Computed values

C3TiW2 (P6_3/mmc)
functional: r2SCAN meta-GGA
bulk modulus: 356 GPa

Y3PtAu2In3 (P-62m)
functional: r2SCAN meta-GGA
bulk modulus: 100 GPa

Co3FeSb9Sn3Th (R3)
functional: r2SCAN+rVV10
bulk modulus: 100 GPa

CGaMnSc2 (P4/mmm)
functional: r2SCAN meta-GGA
bulk modulus: 109 GPa